Calculated properties

Crystal, Space group, System, Theory, Result
(0 1 1)-oriented CsKMo3O10 surface, "P-1, #2", terminated by O over O and CsO, DFT-r2SCAN, outer atoms move out from slab middle (O) -0.05 Å
(10-11)-oriented Sr3(BO3)P surface, "P63/mmc, #194", terminated by a half layer of P over Sr, DFT-r2SCAN, outer atoms move out from slab middle (P) -0.34 Å
(1 0 0)-oriented KNa2BN2 surface, "I4/mmm, #139", terminated by KNa2BN2 over KNa2BN2, DFT-r2SCAN, outer atoms move out from slab middle (B) 0.03 Å; outer atoms move out from slab middle (K) -0.16 Å
(1 0 0)-oriented Au2AgAl surface, "P4/mmm, #123", terminated by a half layer of Au over AgAl, DFT-r2SCAN, outer atoms move out from slab middle (Au) -0.04 Å
(1 1 1)-oriented Hf3InB surface, "Pm-3m, #221", terminated by a half layer of B over Hf3In, DFT-r2SCAN, outer atoms move out from slab middle (B) -0.07 Å
(0 1 0)-oriented Sr5Ge2P6 surface, "Pbam, #55", terminated by Sr over P, r²SCAN+rVV10, outer atoms move out from slab middle (Sr) -0.08 Å
Ba5P4, Pnma, "(001) surface, ending in 2 Ba over 2 Ba and P", r²SCAN+rVV10, outer atoms move out from slab middle (Ba) -0.25 Å
(1 1 0)-oriented Ba2FeTaO6 surface, "Fm-3m, #225", terminated by a half layer of O over Ba2FeTaO2, r²SCAN+U, outer atoms move out from slab middle (O) -0.11 Å
(0 0 1)-oriented YPdSn surface, "Pnma, #62", terminated by PdSn over Y, DFT-r2SCAN, outer atoms move out from slab middle (Sn) 0.09 Å; outer atoms move out from slab middle (Pd) -0.26 Å
TiTaGe2Sb2, P4mm, "(100) surface, ending in half a plane of TiGeSb over TaGeSb", DFT-r2SCAN, outer atoms move out from slab middle (Ti) -0.21 Å; outer atoms move out from slab middle (Sb) 0.00 Å; outer atoms move out from slab middle (Ge) 0.00 Å
Fe10Si, C2/m, "(51-1) surface, ending in Fe10Si over Fe10Si", DFT-r2SCAN, outer atoms move out from slab middle (Fe) -0.01 Å; outer atoms move out from slab middle (Si) -0.05 Å
(1 0 3)-oriented GdCo2Si2 surface, "I4/mmm, #139", terminated by Co over Si, DFT-r2SCAN, outer atoms move out from slab middle (Co) -0.18 Å
(10-10)-oriented La2PdSb2 surface, "P63mc, #186", terminated by Sb (out of La2Sb) over 2 La (out of La2Sb) and Pd2Sb2, r²SCAN+rVV10, outer atoms move out from slab middle (Sb) -0.08 Å
(0 0 1)-oriented η-Ta2N3 surface, -, terminated by Ta over N, DFT-r2SCAN, outer atoms move out from slab middle (Ta) -0.75 Å
TiO(SO4), "Pnma, #62", "(0 0 1) face, terminated by O over Ti", DFT-r2SCAN, outer atoms move out from slab middle (O) -0.16 Å
(0 2 1)-oriented GdBiO4 surface, "C2/c, #15", "terminated by a half layer of O over O, a half layer of O and O", DFT-r2SCAN, outer atoms move out from slab middle (O) -1.10 Å
(2 0 -1)-oriented Sn3Se4 surface, "C2/m, #12", terminated by Se over Sn, r²SCAN+rVV10, outer atoms move out from slab middle (Se) -0.05 Å
(1 0 0)-oriented monoclinic CaSi2O5 surface, -, terminated by O over O and CaSi2O, DFT-r2SCAN, outer atoms move out from slab middle (O) -0.12 Å
(10-11)-oriented YF3 surface, "P-3c1, #165", "terminated by F over a half layer of F, a half layer of F and Y", DFT-r2SCAN, outer atoms move out from slab middle (F) 0.09 Å
(11-20)-oriented CaLaPS surface, "R3m, #160", terminated by CaLaPS over CaLaPS, r²SCAN+rVV10, outer atoms move out from slab middle (S) -0.14 Å; outer atoms move out from slab middle (La) -0.09 Å; outer atoms move out from slab middle (Ca) -0.24 Å; outer atoms move out from slab middle (P) 0.04 Å
PtSe, P42/mmc, "(101) surface, ending in Se over 2 Pt", DFT-r2SCAN, outer atoms move out from slab middle (Se) -0.12 Å
SrCa2P2, P-3m1, "(10-11) surface, ending in Ca over P", r²SCAN+rVV10, outer atoms move out from slab middle (Ca) -0.06 Å
(0 0 1)-oriented SrCaCo(PO4)2 surface, "P-1, #2", terminated by Co over O, r²SCAN+U, outer atoms move out from slab middle (Co) -0.33 Å
(2 0 1)-oriented Mn2Ga2Ge surface, "C2/m, #12", terminated by Ga over Mn, DFT-r2SCAN, outer atoms move out from slab middle (Ga) -0.22 Å
(1 0 0)-oriented ZrP2S7 surface, "Fddd, #70", terminated by S over S and S, r²SCAN+rVV10, outer atoms move out from slab middle (S) -0.29 Å
(1 0 1)-oriented BiSbS3 surface, "Pnma, #62", terminated by S over S, r²SCAN+rVV10, outer atoms move out from slab middle (S) -0.88 Å
(10-10)-oriented ZnO surface, "P63mc, #186", terminated by ZnO over Zn2O2, DFT-r2SCAN, outer atoms move out from slab middle (Zn) -0.39 Å; outer atoms move out from slab middle (O) -0.01 Å
Y3HfRh4, P4/mmm, "(001) surface, ending in half a plane of Y over Rh", DFT-r2SCAN, outer atoms move out from slab middle (Y) -0.30 Å
(0 1 3)-oriented CoNi2 surface, "Immm, #71", terminated by CoNi2 over CoNi2, DFT-r2SCAN, outer atoms move out from slab middle (Ni) -0.02 Å; outer atoms move out from slab middle (Co) -0.07 Å
(0 1 0)-oriented CoGeS surface, "P21/c, #14", terminated by GeS over Co, DFT-r2SCAN, outer atoms move out from slab middle (S) 0.01 Å; outer atoms move out from slab middle (Ge) -0.05 Å
(1 1 2)-oriented CaRu2GeC surface, "Cmcm, #63", terminated by Ru over Ge, DFT-r2SCAN, outer atoms move out from slab middle (Ru) -0.12 Å
(1 1 -1)-oriented Fe3Ga4 surface, "C2/m, #12", terminated by a half layer of Fe over FeGa, DFT-r2SCAN, outer atoms move out from slab middle (Fe) -0.15 Å